First-principles data

Calculations on Ti₃PdO (I4/mcm, tetragonal) with r²SCAN yield a conventional cell volume (Z = 4) of 273.4 Å³.
With r²SCAN, we obtain for RuO₂ (I4₁/amd, tetragonal) a volume of the unit cell of 143.8 Å³, a number of atoms in the cell of 12 and a volume per atom of 11.98 Å³.
Calculations on InTi₃S₆ (P3̄1m, trigonal) with r²SCAN yield a unit cell volume of 232.6 Å³ and a number of formula units Z of 1.
With r2SCAN+rVV10, we obtain for MnAs2S4 (C2/m) a cell volume (Z = 4) of 594.7 Å³.
Calculations on Al₆TeSe₂S₃ (Cm, monoclinic) with SevenNet-l3i5+D3(BJ) (machine-learned potential) yield a conventional cell volume (Z = 2) of 584.7 Å³ and a volume per atom of 24.36 Å³.
With r²SCAN, we obtain for Ta₃NbPt₁₂ (Fmm2, orthorhombic) a unit-cell volume of 998.8 Å³ and a number of formula units Z of 4.
Calculations on La₂NdAg (I4/mmm, tetragonal) with GGA-PBEsol yield a cell volume V (Z = 4) of 467.8 Å³ and a volume per atom of 29.24 Å³.
With GFN1-xTB (tight binding), we obtain for MgMo5S8 (F-43m) a cell volume V (56 atoms) of 1113 Å³ and a volume per atom of 19.88 Å³.
With r2SCAN+SOC, we obtain for NaCl-type ZnTe a volume of the unit cell (8 atoms) of 188.3 Å³.
With GFN1-xTB (tight binding), we obtain for Ga₃AlP₄ (Amm2, orthorhombic) a unit cell volume of 355.4 Å³ and a number of formula units Z of 2.
With GGA-PBEsol, we obtain for Ti₅Mo₄Co (P4/mmm, tetragonal) a conventional cell volume (Z = 1) of 147.7 Å³ and a volume per atom of 14.77 Å³.
With MACE-MPA-0 (machine-learned potential), we obtain for Ca₂Nb₂O₇ (C2/m, monoclinic) a unit cell volume (Z = 2) of 366.7 Å³.